r2SCAN with HSE06 band edges run on ScAlO3 perovskite, Al-on-Sc antisite, in the growth that favours it most (remark: further charges may be stable) finished: energy of formation for net charge +1 with the electron chemical potential at the VBM = 0.40 eV, energy of formation for net charge 0 with the electron chemical potential at the VBM = 1.12 eV
r2SCAN with HSE06 band edges run on C-type Dy2O3, Dy vacancy defect, site 8a at 0 0 0, in the growth that favours it most finished: energy of formation for net charge +1 with the electron chemical potential at the VBM = 5.72 eV, energy of formation for net charge 0 with the electron chemical potential at the VBM = 6.74 eV, energy of formation for net charge -2 with the electron chemical potential at the VBM = 8.94 eV, energy of formation for net charge -3 with the electron chemical potential at the VBM = 10.88 eV
r2SCAN with HSE06 band edges run on Tb2Ti2O5S2 [I4/mmm], N replacing O, site 8g at 0 0.5 0.1, in the growth that favours it most (remark: further charges may be stable) finished: energy of formation for net charge +1 with the electron chemical potential at the VBM = 3.09 eV, energy of formation for net charge 0 with the electron chemical potential at the VBM = 2.12 eV, energy of formation for net charge -1 with the electron chemical potential at the VBM = 2.21 eV
r2SCAN with HSE06 band edges run on chalcopyrite-type BeSiP2, H interstitial defect, in the growth that favours it most finished: energy of formation for net charge +1 with the electron chemical potential at the VBM = 0.93 eV, energy of formation for net charge -1 with the electron chemical potential at the VBM = 3.61 eV
r2SCAN with HSE06 band edges run on Cu2HgSiS4 [Pmn21], Al replacing Si, in the growth that favours it most finished: energy of formation for net charge 0 with the electron chemical potential at the VBM = 1.10 eV, energy of formation for net charge -1 with the electron chemical potential at the VBM = 1.17 eV
r2SCAN with HSE06 band edges run on Sr2GeO4 [Fddd], O vacancy, in the growth that favours it most (remark: further charges may be stable) finished: energy of formation for net charge +2 with the electron chemical potential at the VBM = -4.14 eV, energy of formation for net charge +1 with the electron chemical potential at the VBM = -1.54 eV, energy of formation for net charge 0 with the electron chemical potential at the VBM = 0.82 eV
r2SCAN+rVV10 with HSE06 band edges run on CdTe [P6422], Y replacing Cd, in the growth that favours it most finished: energy of formation for net charge +1 with the electron chemical potential at the VBM = 0.03 eV, energy of formation for net charge 0 with the electron chemical potential at the VBM = 0.95 eV
r2SCAN with HSE06 band edges run on rhombohedral In2O3, F replacing O, in the growth that favours it most (remark: Its formation energy is below zero at every Fermi level, so either the crystal takes up this defect in bulk, or a competing phase that would limit it isn't listed) finished: energy of formation for net charge +1 with the electron chemical potential at the VBM = -2.87 eV, energy of formation for net charge 0 with the electron chemical potential at the VBM = -0.14 eV
r2SCAN with HSE06 band edges run on Bi12TiO20 [I23], Sn on Bi's site, in the growth that favours it most finished: energy of formation for net charge 0 with the electron chemical potential at the VBM = 1.89 eV, energy of formation for net charge -1 with the electron chemical potential at the VBM = 3.65 eV
r2SCAN+rVV10 with HSE06 band edges run on In2TeSe2 [I41md], Se vacancy, in the growth that favours it most finished: energy of formation for net charge -4 with the electron chemical potential at the VBM = 10.46 eV
r2SCAN with HSE06 band edges run on PdB2O4 [I-42d], C on O's site, site 16e at 0.07 0.66 0.25, in the growth that favours it most (remark: further charges may be stable) finished: energy of formation for net charge 0 with the electron chemical potential at the VBM = 6.18 eV
r2SCAN+rVV10 with HSE06 band edges run on Cs3Tb2DyS6 [C2/m], V on Dy's site, in the growth that favours it most finished: energy of formation for net charge +2 with the electron chemical potential at the VBM = -0.08 eV, energy of formation for net charge +1 with the electron chemical potential at the VBM = 0.24 eV, energy of formation for net charge 0 with the electron chemical potential at the VBM = 1.10 eV, energy of formation for net charge -1 with the electron chemical potential at the VBM = 3.07 eV
r2SCAN+rVV10 with HSE06 band edges run on rock-salt BaSe, K replacing Ba, in the growth that favours it most (remark: further charges may be stable) finished: energy of formation for net charge +1 with the electron chemical potential at the VBM = 1.50 eV, energy of formation for net charge 0 with the electron chemical potential at the VBM = 0.96 eV, energy of formation for net charge -1 with the electron chemical potential at the VBM = 1.32 eV
r2SCAN+rVV10 with HSE06 band edges run on ordered Mg0.25Hg0.75Te [P-43m], Mg-on-Hg antisite, in the growth that favours it most finished: energy of formation for net charge 0 with the electron chemical potential at the VBM = 0.03 eV
r2SCAN+rVV10 with HSE06 band edges run on MgHgZn2Se4 [I-42m], Mg-on-Zn antisite, in the growth that favours it most finished: energy of formation for net charge 0 with the electron chemical potential at the VBM = 0.01 eV
r2SCAN with HSE06 band edges run on AgTaO3 [R-3c], Ta vacancy defect, in equilibrium with the phases into which the crystal would decompose finished: energy of formation for net charge -5 with the electron chemical potential at the VBM = 10.72 eV
r2SCAN with HSE06 band edges run on CaGa2O4 [Pna21], Cl replacing O, site 4a at 0.09 0.13 0.52, in the growth that favours it most finished: energy of formation for net charge +1 with the electron chemical potential at the VBM = -1.99 eV, energy of formation for net charge -1 with the electron chemical potential at the VBM = 7.07 eV
r2SCAN with HSE06 band edges run on Sm(SeO3)Cl [Pnma], F replacing O, site 4c at 0.25 0.25 0.81, in equilibrium with the phases into which the crystal would decompose (remark: further charges may be stable) finished: energy of formation for net charge +1 with the electron chemical potential at the VBM = -1.06 eV, energy of formation for net charge 0 with the electron chemical potential at the VBM = 1.71 eV, energy of formation for net charge -1 with the electron chemical potential at the VBM = 5.05 eV
r2SCAN+rVV10 with HSE06 band edges run on C17H17NO4Zn [C2], N vacancy defect, in equilibrium with the phases into which the crystal would decompose finished: energy of formation for net charge +1 with the electron chemical potential at the VBM = 0.25 eV, energy of formation for net charge 0 with the electron chemical potential at the VBM = 0.97 eV, energy of formation for net charge -1 with the electron chemical potential at the VBM = 4.60 eV
r2SCAN with HSE06 band edges run on CaB2C2 [I4/mcm], native B interstitial, in the growth that favours it most (remark: further charges may be stable) finished: energy of formation for net charge +3 with the electron chemical potential at the VBM = 1.05 eV, energy of formation for net charge +1 with the electron chemical potential at the VBM = 2.40 eV
r2SCAN with HSE06 band edges run on Y3ScO6 [Ia-3], Y vacancy defect, in the growth that favours it most finished: energy of formation for net charge +3 with the electron chemical potential at the VBM = 3.11 eV, energy of formation for net charge +1 with the electron chemical potential at the VBM = 4.63 eV, energy of formation for net charge 0 with the electron chemical potential at the VBM = 5.75 eV, energy of formation for net charge -2 with the electron chemical potential at the VBM = 8.88 eV, energy of formation for net charge -3 with the electron chemical potential at the VBM = 10.85 eV
r2SCAN+rVV10 with HSE06 band edges run on ZnIn2TeSe3 [P1], Ni replacing Zn, in the growth that favours it most finished: energy of formation for net charge +2 with the electron chemical potential at the VBM = 1.32 eV, energy of formation for net charge +1 with the electron chemical potential at the VBM = 0.59 eV, energy of formation for net charge 0 with the electron chemical potential at the VBM = 0.59 eV, energy of formation for net charge -1 with the electron chemical potential at the VBM = 1.90 eV, energy of formation for net charge -2 with the electron chemical potential at the VBM = 4.03 eV
r2SCAN with HSE06 band edges run on MgZn2S3 [Imm2], interstitial S, in the growth that favours it most (remark: further charges may be stable) finished: energy of formation for net charge +2 with the electron chemical potential at the VBM = 1.08 eV, energy of formation for net charge 0 with the electron chemical potential at the VBM = 1.79 eV, energy of formation for net charge -2 with the electron chemical potential at the VBM = 8.57 eV
r2SCAN+rVV10 with HSE06 band edges run on Ga7Se10 [R32], Br on Se's site, site 9d at 0.59 0 0, in the growth that favours it most (remark: further charges may be stable) finished: energy of formation for net charge +1 with the electron chemical potential at the VBM = -0.56 eV, energy of formation for net charge 0 with the electron chemical potential at the VBM = 1.29 eV, energy of formation for net charge -1 with the electron chemical potential at the VBM = 3.11 eV
r2SCAN+rVV10 with HSE06 band edges run on 3R-MoTe2 [R3m], Re on Mo's site, in the growth that favours it most finished: energy of formation for net charge +1 with the electron chemical potential at the VBM = 0.17 eV, energy of formation for net charge 0 with the electron chemical potential at the VBM = 1.05 eV, energy of formation for net charge -1 with the electron chemical potential at the VBM = 2.38 eV
r2SCAN with HSE06 band edges run on lithiowodginite (LiTa3O8), Ce replacing Li, in the growth that favours it most (remark: further charges may be stable) finished: energy of formation for net charge +3 with the electron chemical potential at the VBM = -9.95 eV, energy of formation for net charge +2 with the electron chemical potential at the VBM = -7.05 eV, energy of formation for net charge +1 with the electron chemical potential at the VBM = -2.12 eV
r2SCAN with HSE06 band edges run on Ca2GeSiN4 [I-4], Al replacing Ge, in equilibrium with the phases into which the crystal would decompose finished: energy of formation for net charge +3 with the electron chemical potential at the VBM = 1.34 eV, energy of formation for net charge +2 with the electron chemical potential at the VBM = 1.35 eV, energy of formation for net charge 0 with the electron chemical potential at the VBM = 2.03 eV, energy of formation for net charge -1 with the electron chemical potential at the VBM = 2.92 eV
r2SCAN+rVV10 with HSE06 band edges run on ordered Hg0.75Zn0.25S [P-43m], Zn vacancy defect, in the growth that favours it most (remark: further charges may be stable) finished: energy of formation for net charge +4 with the electron chemical potential at the VBM = -0.18 eV, energy of formation for net charge +3 with the electron chemical potential at the VBM = 0.36 eV, energy of formation for net charge +2 with the electron chemical potential at the VBM = 0.53 eV, energy of formation for net charge +1 with the electron chemical potential at the VBM = 1.40 eV, energy of formation for net charge 0 with the electron chemical potential at the VBM = 1.63 eV, energy of formation for net charge -2 with the electron chemical potential at the VBM = 2.79 eV
r2SCAN+rVV10 with HSE06 band edges run on Zn3TeSe2 [Cc], Se-on-Te antisite, in the growth that favours it most finished: energy of formation for net charge 0 with the electron chemical potential at the VBM = 0.07 eV
r2SCAN with HSE06 band edges run on CuInW2O8 [C2/c], Sn replacing In, in the growth that favours it most (remark: further charges may be stable) finished: energy of formation for net charge +1 with the electron chemical potential at the VBM = 0.28 eV, energy of formation for net charge -1 with the electron chemical potential at the VBM = 2.63 eV
r2SCAN with HSE06 band edges run on Ir2S3 [Pbcn], H interstitial defect, in the growth that favours it most (remark: further charges may be stable) finished: energy of formation for net charge +1 with the electron chemical potential at the VBM = 1.36 eV, energy of formation for net charge 0 with the electron chemical potential at the VBM = 2.91 eV
r2SCAN+rVV10 with HSE06 band edges run on Na3As-type Rb3Sb, Te replacing Sb, in the growth that favours it most finished: energy of formation for net charge +1 with the electron chemical potential at the VBM = -0.50 eV, energy of formation for net charge 0 with the electron chemical potential at the VBM = 0.13 eV